DFT results

formula, space group, method, result
orthorhombic CaCl2, Pnnm, GGA-PBEsol, cell volume V 163.8 Å³; number of formula units Z 2
A15 V3Sn, -, vdW-DF-cx, unit cell volume 118.0 Å³; number of atoms in the cell 8